[r2SCAN+rVV10] BaSe₃ (P4̄2₁m, No. 113), at 300 kelvin: cubic force at classical thermal amplitudes (% of harmonic) = 22, Γ_4ph as a percentage of Γ_total for heat-carrying phonons = 7, percentage contribution of tunneling to thermal conductivity = 7
[r2SCAN] Al₄CdP₄Se (R3m, No. 160), at 600 kelvin: cubic force at classical thermal amplitudes (% of harmonic) = 23, Γ_4ph as a percentage of Γ_total for heat-carrying phonons = 24, percentage contribution of tunneling to thermal conductivity = 3
[r2SCAN] CuMnLa₂As₂O₂ (P4̄m2, No. 115), at 600 kelvin: cubic force at classical thermal amplitudes (% of harmonic) = 25, Γ_4ph as a percentage of Γ_total for heat-carrying phonons = 16, percentage contribution of tunneling to thermal conductivity = 4
[r2SCAN+U] MgZnMn2O6 (R3), at 300 K: cubic force at classical thermal amplitudes (% of harmonic) = 14, Γ_4ph as a percentage of Γ_total for heat-carrying phonons = 7, percentage contribution of tunneling to thermal conductivity = 2